C10H8ClNO (P-1)
functional: r²SCAN+rVV10
⟨q_Bader⟩(C): 0.16 e
⟨q_Bader⟩(H): 0.14 e
⟨q_Bader⟩(O): -1.18 e
⟨q_Bader⟩(N): -1.32 e
⟨q_Bader⟩(Cl): -0.24 e

Nb3P (#82)
functional: r2SCAN
r2SCAN electron-phonon resistivity at 300 K in the lowest-resistivity direction, including any SOC correction: 232.31 uOhm cm

MgIn3As3Te (C2/m), (001) surface
functional: PBEsol
specific surface energy: 0.3 J/m2

CaLaNi10 (P6/mmm), double counting: fixed, kelvin: 600
functional: PBEsol+DMFT at 600 K with a fixed double counting, paramagnetic
Eg (DMFT, paramagnetic): 0.0 eV
DMFT mass enhancement: 1.80
DMFT Sommerfeld coefficient Cel/T per formula unit: 80.4 mJ/(mol K²)
largest long-lived local moment along one axis in paramagnetic DMFT: 0.30 Bohr magnetons
largest equal-time local moment ⟨m_z²⟩^(1/2) from dynamical mean-field theory (DMFT): 1.02 Bohr magnetons